According to r²SCAN+rVV10, Cs6H2ClF3 (C2/m) has a m$_h$* along b of 9.0 mₑ and an effective hole mass along a direction tilted 5° from the c axis of 28 mₑ.
At the r2SCAN meta-GGA level, ZnMnS$_2$ (zinc manganese sulfide) (R3m) shows a valence-band hole effective mass within the ab plane of 1.8 mₑ and a hole effective mass along [001] of 0.65 mₑ.
At the r²SCAN+rVV10 level, Cs$_2$Mg$_3$Br$_8$ (cesium magnesium bromide) (C2/m) shows a m$_h$* along b of 1.4 mₑ, an effective hole mass along a direction tilted 23° from the c axis of 7.7 mₑ and a hole mass 16° off [101] of 9.9 mₑ.
According to r²SCAN+U, SrFeBP$_2$O$_8$(OH)$_2$ (C2/c) has a hole mass 7° off [10$\bar{1}$] of 4.5 mₑ, a m$_h$* along [101] of 7.9 mₑ and a m$_h$* along b of 10 mₑ.
At the r2SCAN meta-GGA level, Y$_3$InO$_6$ (yttrium indium oxide) (R$\bar{3}$) shows a valence-band hole effective mass within the ab plane of 2.9 mₑ and a hole effective mass along [001] of 7.0 mₑ.
According to r²SCAN+U, Fe$_2$Ti$_3$Nb(PO$_4$)$_6$ (P1) has a hole mass 2° off [111] of 30 mₑ.
According to r²SCAN+rVV10, Ba2CuAsO (P21/m) has a m$_h$* along b of 0.18 mₑ, an effective hole mass along a direction tilted 6° from the c axis of 3.0 mₑ and a hole effective mass at 6° from the normal to the bc plane of 4.8 mₑ.
At the r2SCAN meta-GGA level, Bi$_3$O$_4$F (P2/c) shows an effective hole mass along a direction tilted 4° from the c axis of 1.2 mₑ, a m$_h$* along b of 3.3 mₑ and a hole effective mass at 4° from the normal to the bc plane of 7.5 mₑ.